## magnesium silver antimonide (I-4c2), Al replacing Mg (Al$_\text{Mg}$)
hybrid DFT (HSE06) results
remark: further charges may be stable
(+1/0) charge transition level above the VBM: 0.30 eV
(+1/0) charge transition level below the CBM: 0.00 eV

## yavapaiite-type BaGe(PO$_{4}$)$_{2}$, Tb replacing Ba (Tb$_\text{Ba}$)
hybrid DFT (HSE06) results
remark: 4f levels left out
(+1/−1) charge transition level above the VBM: 4.35 eV
(+1/−1) charge transition level below the CBM: 2.19 eV

## Cu$_{2}$CdGeTeSe$_{3}$ (Cm), Li replacing Cd (Li$_\text{Cd}$)
r²SCAN+rVV10 with HSE06 band edges results
(0/−1) charge transition level above the VBM: 0.04 eV
(0/−1) charge transition level below the CBM: 0.76 eV

## CsNaTiO$_{3}$ (Cmcm), Na vacancy defect (v$_\text{Na}$)
r²SCAN with HSE06 band edges results
remark: further charges may be stable
(0/−1) charge transition level above the VBM: 1.15 eV
(0/−1) charge transition level below the CBM: 4.01 eV

## magnesium selenate (Cmcm), Li replacing Mg (Li$_\text{Mg}$)
DD-RSH-CAM results
remark: further charges may be stable
(0/−1) charge transition level above the VBM: 2.82 eV
(0/−1) charge transition level below the CBM: 5.24 eV

## aragonite (calcium carbonate), O vacancy defect (v$_\text{O}$), Wyckoff position 8d at (0.09, 0.03, 0.82)
hybrid DFT (HSE06) results
(+2/+1) charge transition level above the VBM: 1.95 eV
(+2/+1) charge transition level below the CBM: 4.26 eV
(+1/0) charge transition level above the VBM: 2.52 eV
(+1/0) charge transition level below the CBM: 3.69 eV
(0/−1) charge transition level above the VBM: 4.94 eV
(0/−1) charge transition level below the CBM: 1.28 eV

## Cu$_{2}$CdSnSe$_{2}$S$_{2}$ (Fmm2), Cd vacancy defect (v$_\text{Cd}$)
r²SCAN with HSE06 band edges results
(0/−1) charge transition level above the VBM: 0.09 eV
(0/−1) charge transition level below the CBM: 0.77 eV
(−1/−2) charge transition level above the VBM: 0.20 eV
(−1/−2) charge transition level below the CBM: 0.66 eV

## thortveitite-type lutetium pyrosilicate, Si interstitial (Si$_\text{i}$)
r²SCAN with HSE06 band edges results
remark: further charges may be stable
(+4/+2) charge transition level above the VBM: 2.77 eV
(+4/+2) charge transition level below the CBM: 3.77 eV
(+2/+1) charge transition level above the VBM: 3.96 eV
(+2/+1) charge transition level below the CBM: 2.57 eV
(+1/0) charge transition level above the VBM: 4.47 eV
(+1/0) charge transition level below the CBM: 2.07 eV